formula & space group & case & method & longest P bond length in the first coordination shell [Å] & volume change [%] \\
\hline
AsB$_{7}$N$_{3}$P$_{3}$ & Imm2, orthorhombic & at a pressure of 4 GPa & HSE06 hybrid DFT & 1.891 & -1.692 \\